Within PBEsol, Sc2Se [I4/mmm] is found to have a V/N of 18.7 Å3/atom. Within r2SCAN+U, triclinic NiP2O7 [P-1] is found to have a mean Bader charge on nickel atoms of 1.55 e, a mean Bader charge on phosphorus atoms of 3.89 e and a mean Bader charge on oxygen atoms of -1.33 e.